Calculated properties

an intermetallic PdAuBi2(10-11) slab [P-3m1] (outermost layer Pd, subsurface Bi) was studied in r2SCAN, where its work function equals 4.38 eV.
A (131) slab of Mo2B3 (molybdenum boride) [Cmcm] was studied in r2SCAN, where its work function equals 4.83 eV.
Within r2SCAN, a fluorite-type nickel disilicide(111) slab (outermost layer Si, subsurface Ni) is found to have a work function of 4.66 eV. Experimentally, NiSi2 (Fm-3m) has a work function of 5.03 eV.
Within BEEF-vdW, a (100) slab of Ra2AuO3 (radium gold oxide) [Immm] (7.7-Å-thick slab) is found to have a work function of 2.43 eV.
Within r2SCAN, the (10-10) surface of Ni7B3 [P63mc] (ending in Ni over 2 Ni) is found to have a work function of 4.88 eV.
Within HSE06, a (010) slab of Co2Ge3 (cobalt germanide) [C2/c] (4.9-Å-thick slab) is found to have a work function of 4.81 eV.
A (103) slab of ScTi9N9 (scandium titanium nitride) [P-1] was studied in r2SCAN, where its work function equals 2.75 eV.
Within PBEsol, a sheet of Zr2TiTe6 is found to have a work function of 4.90 eV.
an intermetallic Fe4Pt(101) slab [I4/mmm] was studied in r2SCAN, where its work function equals 4.02 eV.
A (201) slab of Sc2MgSi2 (scandium magnesium silicide) [P4/mbm] was studied in r2SCAN, where its work function equals 3.96 eV.
The (110) surface of Y3Ni2B2N3 [I4/mmm] (no spin) was studied in r2SCAN, where its work function equals 2.87 eV.
Within r2SCAN, the (113) surface of Ti2Os4AlSb [P4/mmm] is found to have a work function of 4.32 eV.